Computed values

- YZnAsO (P4/nmm): DFT-PBEsol conventional cell volume 133.7 Å³, number of formula units Z 2
- CrTaO4 (Cmmm): PET-OMat-S (machine-learned potential) unit cell volume (12 atoms) 135.4 Å³
- BiSb3Se4Cl4 (Cm): HSE06+D3(BJ) unit-cell volume (Z = 2) 666.6 Å³
- BaSrMg2Ag2 (Cmmm): DFT-r2SCAN conventional cell volume 721.2 Å³, number of formula units Z 4, volume per atom 30.05 Å³
- ZnAl4As4S (R3m): DFT-r2SCAN unit cell volume (hexagonal axes) 668.6 Å³, number of atoms in the cell 30
- Ra2FeCu3As4 (P42/mcm): DFT-r2SCAN cell volume V (20 atoms) 444.0 Å³, volume per atom 22.20 Å³
- bcc Cr: DFT-r2SCAN (remark: doubtful) conventional cell volume 22.43 Å³, number of atoms in the cell 2
- Ba2OTe (P4/nmm): GAM unit cell volume 274.2 Å³, number of atoms in the cell 8
- FrTaCl6 (C2/c): HSEsol volume of the conventional unit cell (32 atoms) 977.6 Å³, volume per atom 30.55 Å³
- Fe2Se2S (C2): DFT-r2SCAN cell volume V (20 atoms) 306.6 Å³
- Pt2Te (P63/mmc): r2SCAN+SOC volume of the unit cell 117.2 Å³, number of atoms in the cell 6, volume per atom 19.54 Å³
- Hg(SCN)2 (C2/m): DFT-r2SCAN unit-cell volume (14 atoms) 288.5 Å³, volume per atom 20.61 Å³